Simulation summary

| Formula | Space group | Functional | Result |
|---|---|---|---|
| WMo3Se8 | Pmm2 | rev-vdW-DF2 | cell volume 247.0 Å³; number of formula units Z 1 |
| Zr2RhAl3 | R-3m | r²SCAN | unit-cell volume (hexagonal axes) 307.3 Å³; number of formula units Z 3 |
| GdHg | #221 | r²SCAN | cell volume 51.92 Å³; number of atoms in the cell 2 |
| YZrN₂ | #166 | MS0 | unit cell volume (hexagonal axes) 157.6 Å³; number of formula units Z 3 |
| TiP₂S₇ | #5 | r²SCAN+rVV10 | conventional cell volume (Z = 2) 500.0 Å³ |
| orthorhombic GeS | - | rev-vdW-DF2 | unit cell volume 164.5 Å³; number of atoms in the cell 8 |
| Ag3CuSi2Te6 | P1 | r²SCAN+rVV10 | unit cell volume 344.5 Å³; number of atoms in the cell 12; volume per atom 28.71 Å³ |
| TiAgCuAl | P4mm | r²SCAN | unit cell volume (4 atoms) 60.16 Å³ |